Computed values

Task: estimate the DFT (r2SCAN) result for Ti$_2$NiAg (P4/mmm, #123).
Answer: formation energy from the elements -0.10 eV per atom

Task: estimate the r²SCAN+rVV10 result for AuIrBr4 (C2/c).
Answer: formation energy from the elements -0.21 eV per atom